Calculated properties

At the r2SCAN level, Ti2Sn (space group I4/mmm) shows a L* of 77, an a* coordinate in CIELAB color space of 1, a b* coordinate in CIELAB colour space of 3 and a CIELAB chroma C* of 3. At the r2SCAN level, Ti4Cu3Ga2 (space group C2/m) shows a magnetic moment per atom of 0.0 μ_B/atom. According to r2SCAN+rVV10, Y2O3 (110) with a CrO2 (100) overlayer (remark: this method failed a lab check: work of separation) has a separation work of 1.29 J m-2. At the r2SCAN level, AgGaSiS4 (space group I-4) (at 300 K) shows a median phonon mean free path for heat conduction of 77 nm, a thermal-conductivity-weighted median phonon group velocity of 2.2 km/s and a median phonon scattering time for heat-carrying modes of 32 ps. According to r2SCAN, NdTa3O9 (space group P21/m) (remark: 4f levels left out) has an energy above the convex hull of 0.0 meV atom⁻¹, a theoretical density of 8.25 g/cc and a DFT+SOC formation energy of -3.276 eV per atom. According to r2SCAN+rVV10 shifted to the HSE06 gap, cesium iodide (CsI2) (space group C2/m) has a n∞ of 2.36, an ε_inf of 5.55, a long-wavelength birefringence of 1.594, a birefringence at 589 nm of 3.767, a threshold energy for direct absorption of 1 per micrometer of 2.03 eV and a computed offset of the absorption onset above the band gap of 0.04 eV. According to r2SCAN+rVV10 with HSE06 band edges, fluorine replacing sulfur in gallium(II) sulfide (GaS) (space group P-6m2) (site 2i at 2/3 1/3 0.15) has an emission linewidth at 300 K for electron capture by the +1 charge state of 0.36 eV. At the PBEsol level, ordered Ga0.5Al0.5P (space group P3m1) shows a lowest zone-center optical phonon frequency (negative if imaginary) of 52.96 cm⁻¹, a ⟨ε∞⟩ of 9.395 and a direction-averaged n(0) of 3.065. According to r2SCAN+U, strontium manganese oxide (Sr3Mn2O6) (space group R-3c) has an energy above the convex hull of 4 meV atom⁻¹ and a theoretical density of 5.33 g/cc. According to r2SCAN, the Pt-Au-In compound PtAuIn2 (space group P-3m1) has a volume-specific absorption cross-section σ_abs/V of a small sphere in H₂O (400–700 nm) of 21 μm²/μm³ and a volume-specific absorption cross-section σ_abs/V of a small sphere in H₂O (700–1350 nm) of 5.4 μm²/μm³. At the r2SCAN level, ordered CdSnS1.5Se0.5 (space group R3m) shows a lowest zone-center optical phonon frequency (negative if imaginary) of 41.20 cm⁻¹. According to r2SCAN, sodium magnesium arsenide (NaMgAs) (space group P4/nmm) has an electron effective mass in the ab plane of 0.15 m₀ and a me* along c of 0.27 m₀.